With DFT (r2SCAN), we obtain for Ti$_5$CrMn$_6$ in Immm (at 7.5 GPa) a longest distance from Mn to its first shell of neighbours of 3.021 Å and a change in volume of -3.308 %.